Computed values

1. C7H8N2 (I-4): r2SCAN+rVV10 c-axis hole effective mass 13 m0
2. Sc2Rh4Pd2B (I4/mmm): DFT-LDA density of states within about 0.2 eV of the Fermi energy 0.873 states/eV per atom
3. InAl2Ga2PAs4 (Cm): r2SCAN+D3(BJ)+SOC (remark: doubtful: it includes the strain energy of another functional's geometry) ΔE_mix vs. Cm InAl4PAs4 and Cm InGa4PAs4 0.864 meV per atom
4. FePt8 (I4/mmm): SevenNet-l3i5 (machine-learned potential) mean atomic volume 15.0 Å^3/atom
5. Ac2CoFeO6 (P4/mmm): r2SCAN+U mean atomic volume 12.1 Å^3/atom
6. YRuSn (P4/nmm): r²SCAN occupation n_5p per Sn atom 2.9, Sn 5p-band center vs. EF (occupied states) -2.80 eV
7. LaPd3Sb2 (C2/m): r²SCAN occupation n_5d per La atom 2.1, La 5d-band center vs. EF (occupied states) -2.54 eV, occupation n_4f per La atom 0.2, La 4f-band center vs. EF (occupied states) -1.82 eV, occupation n_4d per Pd atom 9.4, Pd 4d-band center vs. EF (occupied states) -3.13 eV
8. CaGe (Cmcm), (110) slab, top layer Ca, then Ge: r²SCAN vacuum work function 2.08 eV